{"formula": "monoclinic Ba₄Te₂SeS", "sg": "P2/m", "xc": "r2SCAN+rVV10", "mean net atomic charge of Ba from Bader analysis [e]": 1.43, "mean net atomic charge of Te from Bader analysis [e]": -1.39, "mean net atomic charge of Se from Bader analysis [e]": -1.44, "mean net atomic charge of S from Bader analysis [e]": -1.49}
{"formula": "Mg2Pd8Si", "sg": "Immm", "xc": "r2SCAN", "mean net atomic charge of Mg from Bader analysis [e]": 1.61, "mean net atomic charge of Pd from Bader analysis [e]": -0.55, "mean net atomic charge of Si from Bader analysis [e]": 1.20}